{"formula": "LiPt2Be", "sg": "Fm-3m", "xc": "DFT (PBEsol)", "net magnetic moment [μB per formula unit]": 0.00}
{"formula": "rhombohedral barium cerium oxide (Ba4CeO6)", "sg": "R-3c, #167", "xc": "r2SCAN+rVV10", "total moment μ_tot [μB per formula unit]": 0.00}
{"formula": "LiCoVSiO6", "sg": "C2", "xc": "r2SCAN+U", "remark": "the magnetic order is undecided", "total moment μ_tot [μB per formula unit]": 3.0}
{"formula": "RbBrCl2", "sg": "Pnma", "xc": "r2SCAN+rVV10", "net moment per formula unit [μB]": 0.00}
{"formula": "rhombohedral intermetallic La2HfCo16", "sg": "R3m, #160", "xc": "DFT (PBE)", "remark": "another spin order may be lower", "magnetic moment [μB/formula unit]": 20.80}
{"formula": "trigonal lanthanum copper selenide (LaCu3Se3)", "sg": "P-31m, #162", "xc": "HSE06 hybrid DFT", "magnetic moment per formula unit [μB]": 0.00}
{"formula": "tetragonal scandium manganese phosphide (ScMnP)", "sg": "P4/nmm, #129", "xc": "r2SCAN meta-GGA", "total magnetic moment [μB per formula unit]": 3.0}
{"formula": "trigonal thallium calcium oxide (Tl4CaO3)", "sg": "P3m1, #156", "xc": "r2SCAN+rVV10", "magnetic moment per formula unit [μB]": 0.00}
{"formula": "cubic rubidium silver manganese fluoride (RbAgMnF6)", "sg": "F-43m, #216", "xc": "r2SCAN+U", "total moment μ_tot [μB per formula unit]": 0.00}
{"formula": "tetragonal manganese platinum antimonide (MnPt5Sb)", "sg": "P4/mmm, #123", "xc": "r2SCAN meta-GGA", "magnetic moment per formula unit [μB]": 4.63}
{"formula": "norsethite-type BaMnC2O6", "sg": "R-3m, #166", "xc": "r2SCAN meta-GGA", "total moment μ_tot [μB per formula unit]": 0.00}
{"formula": "monoclinic LuKRb2F6", "xc": "r2SCAN+rVV10", "magnetic moment [μB/formula unit]": 0.00}